Calculated properties

Formula & Space group & System & Functional & Remark & Result \\
\hline
rhombohedral BaSiZn$_3$ & R3m, No. 160 & in the BaAu$_3$Si lattice & HSE06 & doubtful & density of states within about 0.2 eV of the Fermi level 0.479 states/eV per atom \\
Co$_2$MnSi(110) deposited on CrN(100) & - & - & r²SCAN+rVV10 & this method failed a lab check: work of separation & work of separation 2.26 J/m² \\